BEEF-vdW predicts that cubic Ca3PbO5 (space group P-43m) has a lowest ω_opt(Γ) (< 0 if imaginary) of -85.78 1/cm.

r2SCAN with HSE06 band edges gives Li vacancy in Li4WO5 (space group P-1) (site 1f at 0.5 0 0.5) a ZPL of the conduction-band-to-defect transition (initial charge state 0) of 3.74 eV, a lattice relaxation energy for electron capture by the 0 charge state of 1.62 eV, a mean phonon energy of the q → q − 1 electron-capture transition with q = 0 of 57 meV, a lower-bound estimate of the Huang–Rhys parameter S for electron trapping in charge state 0 of 28.4, a configuration-coordinate crossing-point barrier for electron capture by the 0 charge state of 0.69 eV and a peak photon energy emitted if electron capture by the 0 charge state is radiative of 2.11 eV.